Calculated properties

compound & symmetry & theory & result \\
\hline
Tl$_2$H$_2$S & C2/m & r2SCAN+rVV10 & average QTAIM charge of Tl 0.51 e; average QTAIM charge of H -0.01 e; average QTAIM charge of S -0.99 e \\
Ti2OsO6 & P21/c & r2SCAN+U & V/N 10.5 Å³/atom \\